At the HSE level, RhPtAl₂ in P4/mmm shows a volume of the unit cell of 54.84 Å³ and a number of formula units Z of 1.

At the r²SCAN level, Dy₂PCl₂ in P-3m1 shows a volume of the unit cell (5 atoms) of 127.4 Å³ and a volume per atom of 25.48 Å³.

According to GGA-PBEsol, ordered Mg₀.₇₅Cd₀.₂₅S₀.₂₅Se₀.₂₅Te₀.₅ in Cm has a volume of the unit cell of 461.9 Å³ and a number of atoms in the cell of 16.

According to PET-MAD-S 1.6 (machine-learned potential), beta-Sn₃N₄ in P6₃/m has a volume of the unit cell (14 atoms) of 234.5 Å³.

At the HSE level, NiZnC₄N₄ in P4₂/mcm shows a volume of the unit cell (20 atoms) of 366.4 Å³.

At the r2SCANh level, Lu₁₅AgBi₁₆O₄₈ in P1 shows a volume of the unit cell of 1222 Å³, a number of formula units Z of 1 and a volume per atom of 15.28 Å³.

According to r2SCAN+rVV10, Mg2Cd2TeSe3 in C2 has a volume of the unit cell of 459.8 Å³, a number of formula units Z of 2 and a volume per atom of 28.74 Å³.

At the LDA level, NiAl₄Sn in P4/mmm shows a volume of the unit cell (6 atoms) of 107.0 Å³.

According to r²SCAN, Ni₅GaP₂ in Immm has a volume of the unit cell (Z = 2) of 188.3 Å³.

According to MACE-MPA-0 (machine-learned potential), ordered Sc₀.₅Al₀.₅N in Fd-3m has a volume of the unit cell (64 atoms) of 642.1 Å³.

According to r2SCAN+D3(BJ), SnSTe in Pmc2₁ has a volume of the unit cell (Z = 4) of 333.4 Å³ and a volume per atom of 27.79 Å³.

According to r2SCAN+rVV10, LaCoSb₂ in P4/nmm has a volume of the unit cell (Z = 2) of 195.2 Å³.

According to r2SCAN+rVV10, 1T-NbS₂ has a volume of the unit cell of 58.35 Å³, a number of atoms in the cell of 3 and a volume per atom of 19.45 Å³.

According to r2SCAN+U, Mn₃CrO₈ in P2/m has a volume of the unit cell of 119.5 Å³ and a number of atoms in the cell of 12.

At the SOGGA level, Ti₄CoRh in P4/mmm shows a volume of the unit cell of 85.11 Å³, a number of formula units Z of 1 and a volume per atom of 14.19 Å³.

According to SevenNet-l3i5+D3(BJ) (machine-learned potential), ordered Si₀.₅Ge₀.₅O₂ in F-43m has a volume of the unit cell (24 atoms) of 456.5 Å³.

At the r²SCAN level, Ca₂Cu₂Sn in Cmmm shows a volume of the unit cell (Z = 2) of 222.7 Å³.

According to r²SCAN, Bi₂Zr₄O₁₁ in C2/c has a volume of the unit cell (Z = 4) of 1024 Å³.

According to r²SCAN, Sr₂MgF₆ in P2₁/c has a volume of the unit cell of 265.5 Å³ and a number of atoms in the cell of 18.

According to MACE-MPA-0 (machine-learned potential), Sc₄TaP₃N₂ in Imm2 has a volume of the unit cell of 302.5 Å³ and a number of atoms in the cell of 20.

At the MEAM (force field) level, MnFeNi in P3m1 shows a volume of the unit cell (Z = 1) of 35.24 Å³ and a volume per atom of 11.75 Å³.

At the GGA-PBEsol level, Na₂TlCl₃ in Immm shows a volume of the unit cell of 308.4 Å³ and a number of atoms in the cell of 12.

At the HSE level, AlAuB₄ in P6/mmm shows a volume of the unit cell of 56.80 Å³ and a number of formula units Z of 1.

At the r²SCAN level, LaYO₃ in Pmn2₁ shows a volume of the unit cell of 286.7 Å³ and a number of atoms in the cell of 20.

At the r²SCAN level, Ge₂SiC in P3m1 shows a volume of the unit cell (Z = 2) of 129.4 Å³.

At the GGA-PBEsol level, L12 Ni₃Si shows a volume of the unit cell of 41.46 Å³, a number of formula units Z of 1 and a volume per atom of 10.36 Å³.

According to r²SCAN, Ba₄Mo₃S₇ in Fm-3m has a volume of the unit cell of 2947 Å³ and a number of atoms in the cell of 112.

According to r2SCAN+rVV10, Li₃AlS₃ in P2₁ has a volume of the unit cell of 247.0 Å³ and a number of formula units Z of 2.

At the r²SCAN level, KBiF₄ in Cmmm shows a volume of the unit cell of 243.6 Å³ and a number of formula units Z of 2.

According to r²SCAN, SrPd₂As₂ in I4/mmm has a volume of the unit cell of 198.8 Å³ and a number of atoms in the cell of 10.

At the PET-OMat-S (machine-learned potential) level, PuGa₃ in Pm-3m shows a volume of the unit cell of 78.41 Å³ and a number of atoms in the cell of 4.

At the rMS-RPBEl level, ScInAl₂O₆ in P-3m1 shows a volume of the unit cell (10 atoms) of 109.5 Å³.